Simulation summary

TbNiAl$_4$ [Cmcm] by DFT-r2SCAN → Tb 5d partial density of states at the Fermi level per eV per Tb atom 0.52, Ni 3d partial density of states at the Fermi level per eV per Ni atom 0.28, Al 3p partial density of states at the Fermi level per eV per Al atom 0.22
Cu$_2$MgSiS$_4$ [Pmn2$_1$] by DFT-r2SCAN → surface area fraction of the dominant form on the equilibrium crystal shape 36 %, ⟨γ⟩_Wulff 0.41 J m-2, formation energy of a 5 nm nanoparticle -0.776 eV atom⁻¹
Ca2LaO6Ru [P-1, #2], on the lattice of Ba2LaRuO6 by SevenNet-l3i5+D3(BJ) (machine-learned potential) (remark: doubtful: the cells may differ in a second way, such as a distortion that only some of them made, so their differences needn't come from the stated change) → softest optical mode frequency at q = 0 (negative if unstable) 91.68 cm^-1
La$_5$Ni$_2$ [C2/c] by DFT-r2SCAN → La 5d partial density of states at the Fermi level per eV per La atom 1.04, La 4f partial density of states at the Fermi level per eV per La atom 0.11, Ni 3d partial density of states at the Fermi level per eV per Ni atom 0.29